| formula | space group | method | remark | result |
|---|---|---|---|---|
| CaHg₂Zn₃ | P6/mmm | DFT-PBEsol | - | volume of the unit cell 117.7 Å³; number of formula units Z 1 |
| Hf3VN | Pm-3m | WC | - | unit cell volume (5 atoms) 83.49 Å³ |
| LuCu₅ | P6/mmm | DFT (r2SCAN) | - | unit cell volume (Z = 1) 85.20 Å³ |
| LuRhPd2 | P4/mmm | DFT (r2SCAN) | - | volume of the conventional unit cell 65.16 Å³; number of formula units Z 1 |
| pyrite-type IrO₂ | - | DFT-PBEsol | - | conventional cell volume 116.0 Å³; number of atoms in the cell 12 |
| MnBr₂ | P3̄m1 | r²SCANh | - | volume of the unit cell 84.75 Å³; number of atoms in the cell 3 |
| Mn₂AuAl | P4/mmm | DFT (LDA) | - | unit cell volume 55.49 Å³; number of atoms in the cell 4 |
| AgAuCl₂ | R3̄m | HSEsol | - | unit cell volume (hexagonal axes) 306.2 Å³; number of atoms in the cell 12; volume per atom 25.52 Å³ |
| CeTh₃O₈ | R3̄m | r²SCAN+rVV10 | - | volume of the unit cell (hexagonal axes, Z = 3) 512.6 Å³; volume per atom 14.24 Å³ |
| Cd₄Zr₃ScBi₄ | I4̄2m | DFT-PBEsol | - | unit cell volume 586.1 Å³; number of atoms in the cell 24 |
| ordered Hf₀.₂₅Zr₀.₇₅N | P4/mmm | SevenNet-0 (machine-learned potential) | - | volume of the unit cell (8 atoms) 97.17 Å³; volume per atom 12.15 Å³ |
| CaNiF₆ | R3̄ | r²SCAN+U | - | cell volume (hexagonal axes) 306.2 Å³; number of formula units Z 3 |
| orthorhombic Gd₂TiO₅ | - | r²SCAN+U | - | unit cell volume 445.8 Å³; number of atoms in the cell 32 |
| SrZrO₃ | Imma | DFT-PBEsol | - | unit cell volume (Z = 4) 273.6 Å³; volume per atom 13.68 Å³ |
| PtPd4Ni4 | I4/mmm | PET-OMat-S (machine-learned potential) | - | unit cell volume 242.8 Å³; number of formula units Z 2; volume per atom 13.49 Å³ |
| Hf₂NbC₃ | Immm | DFT (r2SCAN) | - | volume of the unit cell (12 atoms) 144.2 Å³; volume per atom 12.02 Å³ |
| ZrTi3N4 | C2/m | GFN1-xTB (tight binding) | - | unit-cell volume 149.9 Å³; number of formula units Z 2 |
| CaAg2La | Immm | AM05 | - | cell volume 198.0 Å³; number of atoms in the cell 8; volume per atom 24.76 Å³ |
| TiAl₄ | R3̄m | EAM (force field) | - | unit cell volume (hexagonal axes, Z = 3) 255.0 Å³ |
| MoRu₂Zn | Fm3̄m | hybrid DFT (HSE06) | - | cell volume V 221.4 Å³; number of atoms in the cell 16; volume per atom 13.84 Å³ |
| Mn₄RhPt | F4̄3m | DFT-PBEsol | not the ground state | cell volume 282.9 Å³; number of formula units Z 4; volume per atom 11.79 Å³ |
| Al5In3Se8 | Cm | rev-vdW-DF2 | - | unit cell volume 857.5 Å³; number of formula units Z 2 |
| ordered Sn₀.₅Ge₀.₅Se | Pmn2₁ | DFT (LDA) | - | volume of the unit cell (8 atoms) 190.2 Å³ |
| RbNaAg₂Te₂ | P3̄m1 | DFT (r2SCAN) | - | cell volume V 179.0 Å³; number of formula units Z 1 |